Calculated properties

- CsCl-type ScAl: DFT (LDA) unit cell volume 36.07 Å³, number of formula units Z 1, volume per atom 18.04 Å³
- PdRu (space group P-3m1, No. 164): DFT (r2SCAN) unit cell volume (Z = 4) 113.6 Å³, volume per atom 14.20 Å³
- Li2YGe (space group Fm-3m, No. 225): DFT (r2SCAN) unit cell volume 269.9 Å³, number of atoms in the cell 16
- TiTaSi4 (space group P21/m, No. 11): WC unit cell volume 173.1 Å³, number of atoms in the cell 12, volume per atom 14.42 Å³
- antiperovskite Sc3InN: r²SCAN+rVV10 unit cell volume (5 atoms) 87.65 Å³, volume per atom 17.53 Å³
- ordered Ga0.5Al0.5Bi (space group R3m, No. 160): PET-MAD-S 1.6 (machine-learned potential) unit cell volume (hexagonal axes, 12 atoms) 387.3 Å³
- ordered Sc3Zn0.5Hg0.5N (space group R32, No. 155): DFT (r2SCAN) unit cell volume (hexagonal axes) 515.4 Å³, number of atoms in the cell 30
- K2CoF6 (space group Fm-3m, No. 225): r²SCAN+U unit cell volume 541.8 Å³, number of atoms in the cell 36, volume per atom 15.05 Å³
- TiMnCoGe (space group F-43m, No. 216): B3PW91 unit cell volume (16 atoms) 191.3 Å³
- ZrTe4 (space group P4/mcc, No. 124): r²SCAN+rVV10 unit cell volume 315.1 Å³, number of formula units Z 2
- Zr3Si3N8 (space group C2, No. 5): DFT (r2SCAN) unit cell volume (28 atoms) 333.0 Å³, volume per atom 11.89 Å³
- Ta3SnO8 (space group P2, No. 3): DFT (PBEsol) unit cell volume (Z = 1) 152.2 Å³